Pd$_{2}$CuZn [Fm$\bar{3}$m, #225] by r²SCAN → bulk modulus 170 GPa
Hf$_{4}$Nb$_{2}$Pt$_{6}$In$_{4}$SnSb [C2, #5] by r²SCAN → bulk modulus 161 GPa